r2SCAN meta-GGA run on rhombohedral C7Si6Sn (space group R3), neutral vacancy on the silicon sublattice (site 2 of 2), 28 atoms per supercell finished: cell spin magnetic moment = 2 μB, max. atomic spin moment ms = 0.481 μB
r2SCAN+rVV10 run on rhombohedral ordered K2Se0.5S0.5 (space group R-3m) finished: valence-band hole effective mass within the ab plane = 9.2 mₑ
HSE06 with spin–orbit coupling run on tetragonal Ag2O4SiZn (space group I-4), n-type carriers finished: thermopower S with 1e+18 carriers/cm³ at 600 K = -452 uV/K, thermopower S with 1e+19 carriers/cm³ at 600 K = -258 uV/K, thermopower S with 1e+20 carriers/cm³ at 600 K = -96 uV/K
r2SCAN meta-GGA run on tetragonal Ga2S2Te (space group I4_1md) finished: heat of formation = -0.71 eV per atom
r2SCAN+rVV10 run on orthorhombic AsLa4S2 (space group Cmcm) finished: S quadrupolar coupling constant CQ (absolute value) = 1.32 MHz, highest ν_NQR(S) = 0.658 MHz
r2SCAN meta-GGA run on rhombohedral Pd2Rh7Y3 (space group R-3m) finished: ρ × λ (worst axis) = 19.2 ×10⁻¹⁶ Ω m²
r2SCAN shifted to the HSE06 gap run on hexagonal AgLa3S7Sn (space group P6_3) finished: static refractive index n(0) = 2.55, high-frequency dielectric constant ε∞ = 6.53, optical constant n at 589 nm = 2.71, long-wavelength Δn = 0.031, refractive-index anisotropy at 589 nm = 0.035, constringence = 12
r2SCAN meta-GGA run on hexagonal Al3NiY3Zn2 (space group P-62m) finished: heat of formation = -0.58 eV per atom
r2SCAN meta-GGA run on rhombohedral B2IrO6Rh (space group R-3) finished: 2p orbital population per O atom (occupied states) = 4.9, centre of gravity of the occupied O 2p states with respect to the top of the valence band = -5.66 eV
r2SCAN with spin–orbit coupling run on triclinic C16H16N2O (space group P-1) finished: hole-band spin splitting = 0.00 meV, valence-band spin-splitting constant = 0.00 eV Å, spin-splitting energy ΔE (CB) = 0.00 meV, SOC-induced spin-splitting parameter α (conduction band) = 0.00 eV Å
HSE06 hybrid DFT run on Ca2FePtO6 (space group P21/c) finished: calculated bandgap = 0.64 eV
r2SCAN with HSE06 band edges run on cubic ordered In0.125Ga0.875As (space group F-43m), vacancy on the indium sublattice, in the growth limit that most favours this defect finished: defect formation energy with EF halfway between the VBM and CBM = 2.45 eV